crystal	space group	theory	result
AsGa$_{2}$N	P3m1	revTPSS	volume of the conventional unit cell (4 atoms) 66.96 Å³; volume per atom 16.74 Å³
CuO$_{3}$Ta	R$\bar{3}$	r2SCAN	volume of the conventional unit cell (hexagonal axes, Z = 6) 346.8 Å³
CsORb	P2/m	r²SCAN+rVV10	volume of the conventional unit cell (6 atoms) 179.0 Å³
AlCaIrTi	P$\bar{4}$2m	PET-OMAD-S (machine-learned potential)	volume of the conventional unit cell 265.8 Å³; number of atoms in the cell 16
F$_{6}$NpRb	R$\bar{3}$	r²SCAN+U	volume of the conventional unit cell (hexagonal axes) 412.8 Å³; number of atoms in the cell 24; volume per atom 17.20 Å³
C$_{2}$CoSc	Amm2	LDA	volume of the conventional unit cell (8 atoms) 79.31 Å³
C$_{4}$TaTi$_{2}$W	R3m	r2SCAN	volume of the conventional unit cell (hexagonal axes) 250.5 Å³; number of atoms in the cell 24
As$_{2}$NbSn$_{2}$Ti	P4mm	r2SCAN	volume of the conventional unit cell 119.5 Å³; number of formula units Z 1
Janus SSeSn	P3m1	r²SCAN+rVV10	volume of the conventional unit cell 73.93 Å³; number of formula units Z 1; volume per atom 24.64 Å³
NiSn	Pnma	PBEsol	volume of the conventional unit cell 129.8 Å³; number of atoms in the cell 8
Mo$_{3}$Si$_{4}$Y$_{2}$	P2$_{1}$/c	r2SCAN	volume of the conventional unit cell (Z = 2) 301.9 Å³
rutile HfO2	P42/mnm	PBE	volume of the conventional unit cell 76.14 Å³; number of formula units Z 2
Zr2MoRu3Si3	Amm2	PET-OMAD-S (machine-learned potential)	volume of the conventional unit cell 268.6 Å³; number of formula units Z 2
cubic SrF2	Fm-3m	r2SCAN	volume of the conventional unit cell (Z = 4) 194.8 Å³; volume per atom 16.23 Å³
BaIrO$_{3}$	Pnma	PBE	volume of the conventional unit cell 307.6 Å³; number of formula units Z 4
GeSnY	Cmcm	r2SCAN	volume of the conventional unit cell 286.6 Å³; number of formula units Z 4
PoPBr	P3m1	r²SCAN+rVV10	volume of the conventional unit cell 83.54 Å³; number of formula units Z 1; volume per atom 27.85 Å³
half-Heusler PdSbSc	-	PBEsol	volume of the conventional unit cell 249.1 Å³; number of atoms in the cell 12
NaMnBi	P4/nmm	r2SCAN	volume of the conventional unit cell (Z = 2) 157.6 Å³
MnP$_{2}$W	P$\bar{3}$m1	r2SCAN	volume of the conventional unit cell (Z = 1) 55.12 Å³
CuCd2InSe4	Cm	PBEsol	volume of the conventional unit cell 415.1 Å³; number of atoms in the cell 16
γ-CuBr	F-43m	PBE+D3	volume of the conventional unit cell (Z = 4) 182.8 Å³
Ag3Cu3Sn2	P-6m2	AM05	volume of the conventional unit cell 128.9 Å³; number of atoms in the cell 8
O$_{2}$Ti(B)	C2/m	PBE	volume of the conventional unit cell 291.9 Å³; number of atoms in the cell 24; volume per atom 12.16 Å³